| Crystal | Space group | Theory | Result |
|---|---|---|---|
| tetragonal Ti8Bi9 | No. 129 | r2SCAN | nearest neighbours (Ti–Bi) 2.83 Å |
| tetragonal CaSi2 | No. 141 | r2SCAN | nearest neighbours (Si–Si) 2.29 Å; nearest neighbours (Ca–Si) 3.09 Å |
| tetragonal La8Sb5Se | No. 82 | r2SCAN+rVV10 | nearest neighbours (La–Se) 3.08 Å; nearest neighbours (La–Sb) 3.18 Å |
| C7H8N2O3S | P-1 | r2SCAN+rVV10 | nearest neighbours (H–N) 1.02 Å; nearest neighbours (C–H) 1.08 Å; nearest neighbours (C–O) 1.22 Å; nearest neighbours (C–N) 1.31 Å; nearest neighbours (C–C) 1.34 Å; nearest neighbours (C–S) 1.72 Å |
| tetragonal Mg2Rh4InGe | No. 123 | r2SCAN | nearest neighbours (Mg–Rh) 2.62 Å; nearest neighbours (Rh–Ge) 2.62 Å; nearest neighbours (Rh–In) 2.73 Å |
| orthorhombic HfNi2B4 | No. 71 | r2SCAN | nearest neighbours (B–B) 1.78 Å; nearest neighbours (Ni–B) 2.03 Å; nearest neighbours (Hf–B) 2.42 Å |
| orthorhombic NiRu2Pt | No. 25 | r2SCAN | nearest neighbours (Ni–Ru) 2.54 Å; nearest neighbours (Ru–Ru) 2.59 Å; nearest neighbours (Ru–Pt) 2.62 Å |
| cubic Ba2UMoO6 | No. 225 | r2SCAN+U | nearest neighbours (Mo–O) 2.12 Å; nearest neighbours (U–O) 2.14 Å; nearest neighbours (Ba–O) 3.01 Å |